Computed values

HfP2S6 (space group Fdd2, #43), (111) facet by r2SCAN meta-GGA (remark: may be polar) -> surface energy 0.17 J m⁻²